* Ta2Nb5Ga (space group No. 139): r2SCAN meta-GGA E_hull 92 meV per atom, cohesive energy 6.42 eV/atom, N(EF) 1.18 per eV per atom, bare Sommerfeld coefficient 22.24 mJ/(mol K²), theoretical density 10.47 g/cm³, formation enthalpy with spin-orbit coupling -0.057 eV/atom
* Nb6NiRu (space group No. 200): r2SCAN meta-GGA E_hull 42 meV per atom, cohesive energy 6.34 eV/atom, N(EF) 0.83 per eV per atom, bare Sommerfeld coefficient 15.76 mJ/(mol K²), theoretical density 8.93 g/cm³
* LaAu6Al4 (space group No. 187): r2SCAN meta-GGA E_hull 11 meV per atom, cohesive energy 4.11 eV/atom, N(EF) 0.35 per eV per atom, bare Sommerfeld coefficient 9.0 mJ/(mol K²), theoretical density 11.72 g/cm³, formation enthalpy with spin-orbit coupling -0.600 eV/atom
* germanium monoarsenide (GeAs) (space group No. 107): r2SCAN meta-GGA E_hull 149 meV per atom, cohesive energy 3.29 eV/atom, N(EF) 0.24 per eV per atom, bare Sommerfeld coefficient 1.12 mJ/(mol K²), theoretical density 6.01 g/cm³ [experiment: density = 6.1 g/cm³ (tetragonal high-pressure phase (distorted NaCl), quenched, X-ray density)]
* Pd6ScO8 (space group No. 225): r2SCAN meta-GGA E_hull 20 meV per atom, cohesive energy 4.53 eV/atom, N(EF) 0.54 per eV per atom, bare Sommerfeld coefficient 18.9 mJ/(mol K²), theoretical density 6.34 g/cm³
* Zr4Rh3Ge (space group No. 6): r2SCAN meta-GGA E_hull 68 meV per atom, cohesive energy 6.20 eV/atom, N(EF) 0.55 per eV per atom, bare Sommerfeld coefficient 10.40 mJ/(mol K²), theoretical density 8.36 g/cm³
* Nb2Zn (space group No. 136): r2SCAN meta-GGA E_hull 14 meV per atom, cohesive energy 4.89 eV/atom, N(EF) 0.81 per eV per atom, bare Sommerfeld coefficient 5.73 mJ/(mol K²), theoretical density 8.42 g/cm³
* Sc4Rh5Cu (space group No. 123): r2SCAN meta-GGA E_hull 26 meV per atom, cohesive energy 5.58 eV/atom, N(EF) 0.39 per eV per atom, bare Sommerfeld coefficient 9.3 mJ/(mol K²), theoretical density 8.01 g/cm³
* Ca3Ni6Pd2Pt (space group R-3m): r2SCAN meta-GGA E_hull 55 meV per atom, cohesive energy 4.34 eV/atom, N(EF) 0.57 per eV per atom, bare Sommerfeld coefficient 16.1 mJ/(mol K²), theoretical density 7.85 g/cm³, formation enthalpy with spin-orbit coupling -0.331 eV/atom
* HfPt6Ga (space group No. 123): r2SCAN meta-GGA E_hull 0.0 meV per atom, cohesive energy 6.24 eV/atom, N(EF) 0.50 per eV per atom, bare Sommerfeld coefficient 9.44 mJ/(mol K²), theoretical density 18.98 g/cm³, formation enthalpy with spin-orbit coupling -0.796 eV/atom
* Zr6IrSe2 (space group No. 189): r2SCAN meta-GGA E_hull 49 meV per atom, cohesive energy 6.06 eV/atom, N(EF) 0.51 per eV per atom, bare Sommerfeld coefficient 10.89 mJ/(mol K²), theoretical density 8.26 g/cm³, formation enthalpy with spin-orbit coupling -0.912 eV/atom
* Y5Sc4 (space group No. 193): r2SCAN meta-GGA E_hull 79 meV per atom, cohesive energy 4.00 eV/atom, N(EF) 1.02 per eV per atom, bare Sommerfeld coefficient 21.60 mJ/(mol K²), theoretical density 3.95 g/cm³
* AgCuRuO4 (space group No. 74): r2SCAN meta-GGA E_hull 33 meV per atom, cohesive energy 4.26 eV/atom, N(EF) 0.02 per eV per atom, bare Sommerfeld coefficient 0.35 mJ/(mol K²), theoretical density 6.60 g/cm³
* AgIn (space group P-6m2): r2SCAN meta-GGA E_hull 71 meV per atom, cohesive energy 2.62 eV/atom, N(EF) 0.27 per eV per atom, bare Sommerfeld coefficient 1.28 mJ/(mol K²), theoretical density 8.99 g/cm³
* EuCoN3 (space group No. 12): r2SCAN meta-GGA E_hull 30 meV per atom, cohesive energy 4.71 eV/atom, N(EF) 0.22 per eV per atom, bare Sommerfeld coefficient 2.65 mJ/(mol K²), theoretical density 5.54 g/cm³
* NiIrCu2 (space group No. 12): r2SCAN meta-GGA E_hull 70 meV per atom, cohesive energy 4.83 eV/atom, N(EF) 0.76 per eV per atom, bare Sommerfeld coefficient 7.20 mJ/(mol K²), theoretical density 13.06 g/cm³, formation enthalpy with spin-orbit coupling 0.047 eV/atom
* Y2Ni6Ge3 (space group No. 189): r2SCAN meta-GGA E_hull 90 meV per atom, cohesive energy 4.84 eV/atom, N(EF) 0.59 per eV per atom, bare Sommerfeld coefficient 15.3 mJ/(mol K²), theoretical density 7.48 g/cm³
* MnCrS4 (space group No. 10): r2SCAN+rVV10 E_hull 56 meV per atom, cohesive energy 4.05 eV/atom, N(EF) 0.36 per eV per atom, bare Sommerfeld coefficient 5.10 mJ/(mol K²), theoretical density 3.72 g/cm³
* Hf5Sn2 (space group Cmcm): r2SCAN meta-GGA E_hull 39 meV per atom, cohesive energy 5.77 eV/atom, N(EF) 0.55 per eV per atom, bare Sommerfeld coefficient 9.10 mJ/(mol K²), theoretical density 11.96 g/cm³, formation enthalpy with spin-orbit coupling -0.293 eV/atom
* Sb4Te3 (space group No. 166): r2SCAN+rVV10 E_hull 6 meV per atom, cohesive energy 2.76 eV/atom, N(EF) 0.03 per eV per atom, bare Sommerfeld coefficient 0.49 mJ/(mol K²), theoretical density 6.41 g/cm³, formation enthalpy with spin-orbit coupling -0.080 eV/atom
* Co2Sb3 (space group No. 167): r2SCAN meta-GGA E_hull 97 meV per atom, cohesive energy 3.43 eV/atom, N(EF) 0.54 per eV per atom, bare Sommerfeld coefficient 6.35 mJ/(mol K²), theoretical density 8.39 g/cm³, formation enthalpy with spin-orbit coupling -0.013 eV/atom
* SrNi3Ge2 (space group No. 194): r2SCAN meta-GGA E_hull 4 meV per atom, cohesive energy 4.37 eV/atom, N(EF) 0.43 per eV per atom, bare Sommerfeld coefficient 6.06 mJ/(mol K²), theoretical density 6.83 g/cm³
* Y2Pd3Zn (space group No. 194): r2SCAN meta-GGA E_hull 54 meV per atom, cohesive energy 4.47 eV/atom, N(EF) 0.55 per eV per atom, bare Sommerfeld coefficient 7.74 mJ/(mol K²), theoretical density 8.39 g/cm³
* Ca4PdAg3 (space group P4/mmm): r2SCAN meta-GGA E_hull 28 meV per atom, cohesive energy 3.01 eV/atom, N(EF) 0.58 per eV per atom, bare Sommerfeld coefficient 11.04 mJ/(mol K²), theoretical density 5.08 g/cm³